| Compound | Space group | Functional | Volume [Å³ per atom] |
|---|---|---|---|
| Nb$_{2}$Fe$_{2}$SnTe | #122 | r2SCAN+rVV10 | 17.2 |